DFT results

Task: estimate the DFT-r2SCAN result for the La-Mg-Ag compound LaMg5Ag4 in P4/mmm.
Answer: density of states at the Fermi level 0.49 per eV per atom